First-principles data

* YScRhZn (F-43m): DFT-r2SCAN Y 4d contribution to N(E$_{F}$) in states per eV per Y atom 0.63, Sc 3d contribution to N(E$_{F}$) in states per eV per Sc atom 0.61, Rh 4d contribution to N(E$_{F}$) in states per eV per Rh atom 0.35, Zn 3d contribution to N(E$_{F}$) in states per eV per Zn atom 0.013
* Ga$_{2}$GeY (P4/mmm, #123): DFT-r2SCAN Y 4d contribution to N(E$_{F}$) in states per eV per Y atom 0.39, Ga 4s contribution to N(E$_{F}$) in states per eV per Ga atom 0.088, Ga 4p contribution to N(E$_{F}$) in states per eV per Ga atom 0.29, Ge 4s contribution to N(E$_{F}$) in states per eV per Ge atom 0.073, Ge 4p contribution to N(E$_{F}$) in states per eV per Ge atom 0.28
* ZrCu7Al5 (Imm2): DFT-r2SCAN Zr 4d contribution to N(E$_{F}$) in states per eV per Zr atom 0.88, Cu 3d contribution to N(E$_{F}$) in states per eV per Cu atom 0.087, Al 3p contribution to N(E$_{F}$) in states per eV per Al atom 0.23
* Fe4Ni15Sb (P4/mmm): DFT-r2SCAN Fe 3d contribution to N(E$_{F}$) in states per eV per Fe atom 0.26, Ni 3d contribution to N(E$_{F}$) in states per eV per Ni atom 0.60, Sb 5s contribution to N(E$_{F}$) in states per eV per Sb atom 0.018, Sb 5p contribution to N(E$_{F}$) in states per eV per Sb atom 0.25
* BiEuFO$_{2}$ (P2$_{1}$/m, #11): DFT-r2SCAN Eu 5d contribution to N(E$_{F}$) in states per eV per Eu atom 0.043, Eu 4f contribution to N(E$_{F}$) in states per eV per Eu atom 3.90, Bi 6s contribution to N(E$_{F}$) in states per eV per Bi atom 0.036, Bi 6p contribution to N(E$_{F}$) in states per eV per Bi atom 0.27, O 2p contribution to N(E$_{F}$) in states per eV per O atom 0.080, F 2p contribution to N(E$_{F}$) in states per eV per F atom 0.030
* Sn5PSe4 (I4/mmm): r2SCAN+rVV10 Sn 5s contribution to N(E$_{F}$) in states per eV per Sn atom 0.13, Sn 5p contribution to N(E$_{F}$) in states per eV per Sn atom 0.14, P 3p contribution to N(E$_{F}$) in states per eV per P atom 0.52, Se 4p contribution to N(E$_{F}$) in states per eV per Se atom 0.17
* LaNi$_{2}$P$_{2}$Sr (P$\bar{3}$m1, #164): DFT-r2SCAN Sr 4d contribution to N(E$_{F}$) in states per eV per Sr atom 0.16, La 5d contribution to N(E$_{F}$) in states per eV per La atom 0.32, La 4f contribution to N(E$_{F}$) in states per eV per La atom 0.045, Ni 3d contribution to N(E$_{F}$) in states per eV per Ni atom 0.41, P 3p contribution to N(E$_{F}$) in states per eV per P atom 0.23
* Ag$_{4}$SbSn (P4mm, #99): DFT-r2SCAN Ag 4d contribution to N(E$_{F}$) in states per eV per Ag atom 0.056, Sn 5s contribution to N(E$_{F}$) in states per eV per Sn atom 0.053, Sn 5p contribution to N(E$_{F}$) in states per eV per Sn atom 0.55, Sb 5s contribution to N(E$_{F}$) in states per eV per Sb atom 0.024, Sb 5p contribution to N(E$_{F}$) in states per eV per Sb atom 0.59
* BS$_{3}$Y$_{4}$ (Cmmm, #65): DFT-r2SCAN Y 4d contribution to N(E$_{F}$) in states per eV per Y atom 0.37, B 2p contribution to N(E$_{F}$) in states per eV per B atom 0.26, S 3p contribution to N(E$_{F}$) in states per eV per S atom 0.054
* MnNa$_{2}$ScTe$_{4}$ (P2/m, #10): r2SCAN+rVV10 Mn 3d contribution to N(E$_{F}$) in states per eV per Mn atom 0.26, Sc 3d contribution to N(E$_{F}$) in states per eV per Sc atom 0.074, Te 5s contribution to N(E$_{F}$) in states per eV per Te atom 0.006, Te 5p contribution to N(E$_{F}$) in states per eV per Te atom 0.43
* Pd$_{2}$ScSn$_{2}$Zr (R3m, #160): DFT-r2SCAN Sc 3d contribution to N(E$_{F}$) in states per eV per Sc atom 0.78, Zr 4d contribution to N(E$_{F}$) in states per eV per Zr atom 0.74, Pd 4d contribution to N(E$_{F}$) in states per eV per Pd atom 0.12, Sn 5s contribution to N(E$_{F}$) in states per eV per Sn atom 0.010, Sn 5p contribution to N(E$_{F}$) in states per eV per Sn atom 0.44
* MoNb$_{2}$Te$_{6}$ (C2/m, #12): r2SCAN+rVV10 Nb 4d contribution to N(E$_{F}$) in states per eV per Nb atom 0.37, Mo 4d contribution to N(E$_{F}$) in states per eV per Mo atom 0.50, Te 5s contribution to N(E$_{F}$) in states per eV per Te atom 0.007, Te 5p contribution to N(E$_{F}$) in states per eV per Te atom 0.22
* As$_{2}$Ca$_{2}$Sb (P4/mbm, #127): r2SCAN+rVV10 Ca 3d contribution to N(E$_{F}$) in states per eV per Ca atom 0.12, Sb 5s contribution to N(E$_{F}$) in states per eV per Sb atom 0.10, Sb 5p contribution to N(E$_{F}$) in states per eV per Sb atom 0.23, As 4s contribution to N(E$_{F}$) in states per eV per As atom 0.005, As 4p contribution to N(E$_{F}$) in states per eV per As atom 0.37
* AuHfPd (I4mm, #107): DFT-r2SCAN Hf 5d contribution to N(E$_{F}$) in states per eV per Hf atom 0.52, Pd 4d contribution to N(E$_{F}$) in states per eV per Pd atom 0.098, Au 5d contribution to N(E$_{F}$) in states per eV per Au atom 0.039
* Al$_{15}$Ba$_{2}$Mg$_{2}$ (R$\bar{3}$m, #166): DFT-r2SCAN Ba 5d contribution to N(E$_{F}$) in states per eV per Ba atom 0.37, Al 3p contribution to N(E$_{F}$) in states per eV per Al atom 0.27
* Ga$_{3}$MgRh$_{4}$ (R$\bar{3}$m, #166): DFT-r2SCAN Rh 4d contribution to N(E$_{F}$) in states per eV per Rh atom 0.26, Ga 4s contribution to N(E$_{F}$) in states per eV per Ga atom 0.015, Ga 4p contribution to N(E$_{F}$) in states per eV per Ga atom 0.091
* tetragonal As$_{2}$BaNi$_{2}$ (I4/mmm, #139): DFT-r2SCAN Ba 5d contribution to N(E$_{F}$) in states per eV per Ba atom 0.53, Ni 3d contribution to N(E$_{F}$) in states per eV per Ni atom 0.81, As 4s contribution to N(E$_{F}$) in states per eV per As atom 0.029, As 4p contribution to N(E$_{F}$) in states per eV per As atom 0.54
* Au$_{9}$Ga$_{13}$Sr$_{4}$ (P$\bar{6}$m2, #187): DFT-r2SCAN Sr 4d contribution to N(E$_{F}$) in states per eV per Sr atom 0.37, Au 5d contribution to N(E$_{F}$) in states per eV per Au atom 0.098, Ga 4s contribution to N(E$_{F}$) in states per eV per Ga atom 0.080, Ga 4p contribution to N(E$_{F}$) in states per eV per Ga atom 0.38
* Pd5Cu2Ga (Pbam): DFT-r2SCAN Pd 4d contribution to N(E$_{F}$) in states per eV per Pd atom 0.21, Cu 3d contribution to N(E$_{F}$) in states per eV per Cu atom 0.14, Ga 4s contribution to N(E$_{F}$) in states per eV per Ga atom 0.072, Ga 4p contribution to N(E$_{F}$) in states per eV per Ga atom 0.22
* RuSnU (P$\bar{6}$2m, #189): DFT-r2SCAN U 6d contribution to N(E$_{F}$) in states per eV per U atom 0.20, U 5f contribution to N(E$_{F}$) in states per eV per U atom 1.02, Ru 4d contribution to N(E$_{F}$) in states per eV per Ru atom 0.24, Sn 5s contribution to N(E$_{F}$) in states per eV per Sn atom 0.009, Sn 5p contribution to N(E$_{F}$) in states per eV per Sn atom 0.13
* CuGaMn$_{4}$Se$_{8}$ (F$\bar{4}$3m, #216): DFT-r2SCAN Cu 3d contribution to N(E$_{F}$) in states per eV per Cu atom 0.28, Mn 3d contribution to N(E$_{F}$) in states per eV per Mn atom 0.31, Ga 4s contribution to N(E$_{F}$) in states per eV per Ga atom 0.033, Ga 4p contribution to N(E$_{F}$) in states per eV per Ga atom 0.040, Se 4p contribution to N(E$_{F}$) in states per eV per Se atom 0.43
* AgAl$_{3}$Ga$_{2}$ (C2/m, #12): DFT-r2SCAN Ag 4d contribution to N(E$_{F}$) in states per eV per Ag atom 0.072, Ga 4s contribution to N(E$_{F}$) in states per eV per Ga atom 0.13, Ga 4p contribution to N(E$_{F}$) in states per eV per Ga atom 0.31, Al 3p contribution to N(E$_{F}$) in states per eV per Al atom 0.24
* Ag3Al (R3): DFT-r2SCAN Ag 4d contribution to N(E$_{F}$) in states per eV per Ag atom 0.026, Al 3p contribution to N(E$_{F}$) in states per eV per Al atom 0.22
* MgMnSc$_{2}$ (P4/mmm, #123): DFT-r2SCAN Sc 3d contribution to N(E$_{F}$) in states per eV per Sc atom 1.09, Mn 3d contribution to N(E$_{F}$) in states per eV per Mn atom 0.67
* La2Rh4AuGe3 (P-4m2): DFT-r2SCAN La 5d contribution to N(E$_{F}$) in states per eV per La atom 0.52, La 4f contribution to N(E$_{F}$) in states per eV per La atom 0.080, Rh 4d contribution to N(E$_{F}$) in states per eV per Rh atom 0.46, Au 5d contribution to N(E$_{F}$) in states per eV per Au atom 0.14, Ge 4s contribution to N(E$_{F}$) in states per eV per Ge atom 0.054, Ge 4p contribution to N(E$_{F}$) in states per eV per Ge atom 0.39
* C$_{2}$CaNi$_{8}$Y (P6/mmm, #191): DFT-r2SCAN Ca 3d contribution to N(E$_{F}$) in states per eV per Ca atom 0.21, Y 4d contribution to N(E$_{F}$) in states per eV per Y atom 0.33, Ni 3d contribution to N(E$_{F}$) in states per eV per Ni atom 0.82, C 2p contribution to N(E$_{F}$) in states per eV per C atom 0.55
* Fe5Co (P4/mmm): DFT-r2SCAN Fe 3d contribution to N(E$_{F}$) in states per eV per Fe atom 0.52, Co 3d contribution to N(E$_{F}$) in states per eV per Co atom 0.17
* Co$_{2}$GaTi (Fm$\bar{3}$m, #225): DFT-r2SCAN Co 3d contribution to N(E$_{F}$) in states per eV per Co atom 0.25, Ti 3d contribution to N(E$_{F}$) in states per eV per Ti atom 0.28, Ga 4s contribution to N(E$_{F}$) in states per eV per Ga atom 0.008, Ga 4p contribution to N(E$_{F}$) in states per eV per Ga atom 0.14
* Ag$_{2}$Ga$_{4}$Mg$_{3}$ (C2/m, #12): DFT-r2SCAN Ag 4d contribution to N(E$_{F}$) in states per eV per Ag atom 0.052, Ga 4s contribution to N(E$_{F}$) in states per eV per Ga atom 0.040, Ga 4p contribution to N(E$_{F}$) in states per eV per Ga atom 0.42
* HfTa2Ru3 (P4/mmm): DFT-r2SCAN Hf 5d contribution to N(E$_{F}$) in states per eV per Hf atom 0.37, Ta 5d contribution to N(E$_{F}$) in states per eV per Ta atom 0.97, Ru 4d contribution to N(E$_{F}$) in states per eV per Ru atom 0.71
* Ca$_{4}$Ni$_{3}$Zn (Pmm2, #25): DFT-r2SCAN Ca 3d contribution to N(E$_{F}$) in states per eV per Ca atom 0.32, Ni 3d contribution to N(E$_{F}$) in states per eV per Ni atom 0.63, Zn 3d contribution to N(E$_{F}$) in states per eV per Zn atom 0.008
* Ge$_{2}$Pd$_{2}$Yb (I4/mmm, #139): DFT-r2SCAN Yb 5d contribution to N(E$_{F}$) in states per eV per Yb atom 0.60, Yb 4f contribution to N(E$_{F}$) in states per eV per Yb atom 1.37, Pd 4d contribution to N(E$_{F}$) in states per eV per Pd atom 0.42, Ge 4s contribution to N(E$_{F}$) in states per eV per Ge atom 0.046, Ge 4p contribution to N(E$_{F}$) in states per eV per Ge atom 0.52